{"compound": "Au3 Co3 Sn2", "space_group": "Pm, No. 6", "method": "DFT (PBEsol)", "unit cell volume [Å³]": 124.5, "number of formula units Z": 1}
{"compound": "CrPd5Te", "space_group": "P4/mmm", "method": "DFT (r2SCAN)", "unit-cell volume [Å³]": 118.4, "number of formula units Z": 1}
{"compound": "Li2 Mg3 Si2", "space_group": "R3m, No. 160", "method": "DFT (r2SCAN)", "unit cell volume (hexagonal axes, Z = 3) [Å³]": 383.9, "volume per atom [Å³]": 18.28}
{"compound": "Bi1 Br2 I4 Na2 Tl1", "space_group": "P1, No. 1", "method": "r²SCAN+SOC", "unit cell volume [Å³]": 395.9, "number of atoms in the cell": 10}